NaMg2Se2Cl (Cmc21) was studied in r2SCAN meta-GGA, where its total spin moment equals 0.00 μB/formula unit.
Within DFT (PBEsol), USb (uranium monoantimonide) (Fm$\bar{3}$m) (remark: another spin order may be lower) is found to have a total spin moment of 2.61 μB/formula unit.
Within r2SCAN meta-GGA, Na$_{2}$MgO$_{2}$ (Immm) is found to have a magnetic moment of 0.00 μB/formula unit.
MnCo$_{3}$Sb$_{12}$ (R$\bar{3}$) was studied in r2SCAN meta-GGA, where its magnetic moment equals 2.01 μB/formula unit.
MnCuZn$_{6}$ (P4/mmm) was studied in r2SCAN meta-GGA, where its total spin moment per formula unit equals 3.47 μB.
ScIrS3 (P21/c) was studied in r²SCAN+rVV10, where its net moment equals 0.00 μB/formula unit.
Within r2SCAN meta-GGA, TlBiSe$_{2}$ (thallium bismuth diselenide) (R$\bar{3}$m) is found to have a magnetic moment per formula unit of 0.00 μB.
Within r2SCAN meta-GGA, NaCaMnH$_{6}$ (F$\bar{4}$3m) is found to have a net moment of 0.00 μB/formula unit.
L10 IrMn (P4/mmm) was studied in DFT (PBEsol), where its net magnetic moment equals 0.00 μB/formula unit.
Within r2SCAN meta-GGA, GdZrO4 (P-1) (remark: the magnetic order is undecided) is found to have a magnetic moment of 3.50 μB per formula unit.
Within DFT (PBE), Hf$_{2}$CoCu (Fm$\bar{3}$m) is found to have a net magnetic moment of 0.00 μB per formula unit.
BaSiN2 (Cmce) was studied in r²SCAN+rVV10, where its magnetic moment per formula unit equals 0.00 μB.
Ti$_{4}$CrAlN$_{2}$ (P$\bar{6}$m2) was studied in DFT (PBEsol) (remark: another spin order may be lower), where its net magnetic moment per f.u. equals 2.30 μB.
Within DFT (PBE), K2MoCl3Br3 (R3m) (remark: another spin order may be lower) is found to have a net magnetic moment of 2.00 μB per formula unit.
Within r²SCAN+U, Ba$_{2}$MoO$_{5}$ (P2$_{1}$2$_{1}$2$_{1}$) is found to have a magnetic moment of 0.00 μB/formula unit.
Within r2SCAN meta-GGA, RbKO (R$\bar{3}$m) is found to have a total magnetic moment of 0.00 μB per formula unit.
Within r2SCAN meta-GGA, Sr$_{2}$AlIrS$_{5}$ (Pca2$_{1}$) is found to have a total spin moment per formula unit of 0.00 μB.
Within PBEsol+SOC, LiUFe$_{4}$As$_{4}$ (Cmmm) (remark: doubtful) is found to have a magnetic moment of 0.00 μB per formula unit.
NiFe$_{2}$PdO$_{6}$ (R3) was studied in r²SCAN+U, where its total magnetic moment per formula unit equals 8.0 μB.
Within r2SCAN meta-GGA, TiW (Pm$\bar{3}$m) is found to have a total spin moment of 0.00 μB per formula unit.
Within r2SCAN meta-GGA, Y$_{2}$Co$_{9}$Ni$_{6}$Cu$_{2}$ (R$\bar{3}$m) is found to have a net magnetic moment of 17.83 μB/formula unit.
Within HSE06 hybrid DFT, Cs2RhCl5 (P4/mmm) is found to have a net moment per formula unit of 0.00 μB.
Zr$_{4}$W$_{3}$Mo$_{3}$Re$_{2}$ (C2/m) was studied in r2SCAN meta-GGA, where its magnetic moment per formula unit equals 0.00 μB.
Within r2SCAN meta-GGA, NiRh$_{3}$O$_{6}$ (P2/m) is found to have a net magnetic moment of 1.5 μB per formula unit.
Fe$_{3}$Ni$_{3}$Pt$_{2}$ (Pmmm) was studied in r2SCAN meta-GGA, where its total spin moment equals 12.4 μB/formula unit.
Within RPBE, MnPd (Pm$\bar{3}$m) (remark: in its own antiferromagnetic order) is found to have a total magnetic moment per formula unit of 0.00 μB.
Within r2SCAN meta-GGA, LaYMn$_{2}$O$_{6}$ (R3) is found to have a total magnetic moment of 8.0 μB per formula unit.
RbBa2HfO4F (I4/mcm) was studied in r2SCAN meta-GGA, where its net magnetic moment equals 0.00 μB/formula unit.
Within r2SCAN meta-GGA, CoMnMoN3 (Cm) is found to have a total magnetic moment per formula unit of 0.00 μB.
Hf$_{2}$BeAs$_{2}$ (P6$_{3}$/mmc) was studied in r2SCAN meta-GGA, where its total spin moment equals 0.00 μB per formula unit.
Sr$_{2}$ZrGeO$_{6}$ (I4/m) was studied in r2SCAN meta-GGA, where its total spin moment equals 0.00 μB/formula unit.
Within r²SCAN+U+rVV10, V$_{2}$WO$_{7}$ (P$\bar{1}$) is found to have a magnetic moment of 0.00 μB per formula unit.